Computed values

crystal & space group & method & remark & result \\
\hline
Cs$_{2}$MoOBr$_{5}$ & I4mm & DFT-PBEsol & another spin order may be lower & magnetic moment 1.00 μB/formula unit \\
CuNi$_{2}$O$_{3}$ & P$\bar{3}$m1 & DFT (LDA) & another spin order may be lower & total magnetic moment 2.53 μB/formula unit \\
Hg$_{7}$Sb$_{2}$ & R$\bar{3}$ & r²SCAN+rVV10 & - & net magnetic moment 0.00 μB/formula unit \\
TlIrI6 & R-3m & rev-vdW-DF2 & - & magnetic moment 0.00 μB per formula unit \\
Al$_{2}$VO$_{5}$ & Cmcm & vdW-DF-cx & - & magnetic moment per formula unit 1.00 μB \\
Li$_{2}$AuAs & Cmcm & DFT-r2SCAN & - & net magnetic moment 0.00 μB per formula unit \\
SrLaFeO$_{4}$ & I4mm & DFT-HSE06 & - & net magnetic moment 0.00 μB/formula unit \\
BaAl$_{2}$Te$_{4}$ & I422 & DFT-r2SCAN & - & magnetic moment per formula unit 0.00 μB \\
Ti$_{4}$N$_{5}$ & I4/m & DFT-PBEsol & - & total magnetic moment 0.00 μB per formula unit \\
AlCr$_{2}$O$_{6}$ & P321 & DFT-r2SCAN & - & total spin moment 3.00 μB/formula unit \\
D019 Fe$_{3}$Sn & P6$_{3}$/mmc & DFT-r2SCAN & - & magnetic moment 7.96 μB per formula unit \\
Li2HfTiRhIrGeSi & R3m & DFT-r2SCAN & - & total magnetic moment 0.00 μB per formula unit \\